cubic CdZn₃Te₄ (P4̄3m, #215), negative charge carriers (e⁻) by r2SCAN + spin-orbit coupling → highest power factor over relaxation time (with a coefficient of at least 100 microvolt per K, 600 K) 3.5 ×10¹⁰ W/(m K² s)
tetragonal Cu₂InAlTe₄ (I4̄2m, #121), negative charge carriers (e⁻) by r2SCAN + spin-orbit coupling (remark: The undoped crystal's own electrons and holes change the coefficient by 10 μV/K or more up to 10¹⁸ per cm³ at 600 K and up to 10¹⁹ at 900 K, and the second set's often at heavier doping and lower temperature too. Those values hang on the gap, and on giving electrons and holes the same relaxation time. r2SCAN usually makes a gap too narrow. HSE06 gives these bands a gap of 1.00 eV) → highest power factor over relaxation time (with a coefficient of at least 100 microvolt per K, 600 K) 14 ×10¹⁰ W/(m K² s)